Crystal	Space group	Functional	Mass per unit volume [g/cm3]	E_compound − E_competing phases [meV per atom]	Cohesion energy [eV per atom]	Total density of states (TDOS) at EF [per eV per atom]
Al2Ga2Mn3	No. 139	r2SCAN meta-GGA	5.95	65	3.42	0.34